Simulation summary

crystal; space group; functional; volume of the unit cell (80 atoms) [Å³]
Ag5Au3Si2; Cmcm; r²SCAN; 1456